When YRhAl5 in #123 is calculated with r2SCAN+rVV10, the unit cell volume is 125.1 Å³, the number of atoms in the cell is 7 and the volume per atom is 17.87 Å³.